C31H41ClCuN5O in P1; r2SCAN+rVV10; absolute value of the nuclear quadrupole coupling constant of oxygen: 9.19 MHz; position of the highest-frequency peak in the oxygen NQR spectrum: 2.73 MHz; EFG tensor eigenvalue V_zz for Cl: 8.05 ×10²¹ V/m²; electric field gradient asymmetry η at the chlorine nucleus: 0.34; absolute value of the nuclear quadrupole coupling constant of chlorine: 15.9 MHz; position of the highest-frequency peak in the chlorine NQR spectrum: 8.10 MHz
FeMnGe2 in P4/mmm, lattice fixed to that of MnFeSi2; WC; net magnetic moment μ: 0.00 Bohr magnetons per atom
GaZn2AgSc4 in R-3m; DFT-r2SCAN; worst-axis ρ_0λ: 15.6 ×10⁻¹⁶ Ω m²
C16H2Br2F10N4 in P-1; r2SCAN+rVV10; effective mass of electrons: 16.00 mₑ